orthorhombic tungsten diphosphide, -1% biaxial strain parallel to (001) / PET-OMAD-S (machine-learned potential) / lowest zone-centre optic mode frequency (negative when imaginary) 153.9 cm^-1
orthorhombic InAl3P2As2 in Amm2, No. 38 / PBEsol / lowest zone-centre optic mode frequency (negative when imaginary) 50.00 cm^-1 / average lattice thermal conductivity at room temperature 22.18 W/m-K / direction-averaged lattice contribution to the thermal conductivity at room temperature with every element isotopically pure 22.22 W/m-K
γ-cesium lead iodide, -2.4% [100] uniaxial strain / HSE06 / lowest zone-centre optic mode frequency (negative when imaginary) 14.96 cm^-1
orthorhombic BaSrCa2Si2 in Pmn21, No. 31 / HSE06 / lowest zone-centre optic mode frequency (negative when imaginary) 60.28 cm^-1
tetragonal Ag2TeI4 in I4/m, No. 87 / GFN1-xTB (tight binding) / lowest zone-centre optic mode frequency (negative when imaginary) 37.56 cm^-1
monoclinic K4H2ClBr in P2/m, No. 10, -1.5% biaxial strain parallel to (001) / HSE06 / lowest zone-centre optic mode frequency (negative when imaginary) 57.52 cm^-1
orthorhombic Sr4TiCoO8 in Cmmm, No. 65 / MACE-MPA-0 (machine-learned potential) / lowest zone-centre optic mode frequency (negative when imaginary) 87.59 cm^-1
cubic NaLiTe in F-43m, No. 216 / PBEsol / lowest zone-centre optic mode frequency (negative when imaginary) 171.6 cm^-1 / mean high-frequency relative permittivity 4.665 / polarization-averaged long-wavelength refractive index 2.160 / optical anisotropy Δn (ne − no) 0.000
D03 Fe3Ga, at p = 4 GPa / PBEsol / lowest zone-centre optic mode frequency (negative when imaginary) 222.7 cm^-1
cubic KAgGeCl6 in F-43m, No. 216 / vdW-DF / lowest zone-centre optic mode frequency (negative when imaginary) -87.78 cm^-1
rhombohedral MgCd3S2Se2 in R3m, No. 160, at p = 3 GPa / PBEsol / lowest zone-centre optic mode frequency (negative when imaginary) 23.73 cm^-1
Al5PBi2Sb2 in R3m, -0.8% biaxial strain in the (0001) plane / PBEsol / lowest zone-centre optic mode frequency (negative when imaginary) 27.09 cm^-1